r²SCAN run on SrCrO4 in P21/c, neutral O vacancy, site 4e at 0.33 0.6 0.02, O-rich finished: change of net moment = 2 μB